DFT results

Crystal; Symmetry; Case; Theory; Remark; net magnetization [μB per atom]
UZr3N4; P2/c; -; r2SCAN; -; 0.00
V3Ru3Ir2; Pmmm; -; r2SCAN; -; 0.00
Ti2MoCo6Al3; P4/mmm; -; r2SCAN; doubtful; 0.38
Cs2U2O5F2; C2/m; -; r2SCAN+U; -; 0.00
CrGaAl2; I4/mmm; -; vdW-DF-cx; -; 0.00
LuMn6Ge6; P6/mmm; -; r2SCAN; -; 0.00
HfTi2Mo3Si12; C222; -; r2SCAN; -; 0.00
CrPd6Cu5; Cmmm; -; r2SCAN; -; 0.00
LaFe2Ge; P63/mmc; -; LDA; -; 0.64
SrEuAl3O7; Cmm2; -; r2SCAN; -; 0.50
Mn4Se2STe; I-42m; on the lattice of Zn4Se2STe; r2SCAN; -; 2.49
Cs3PaU2O9; P-3m1; -; r2SCAN; -; 0.00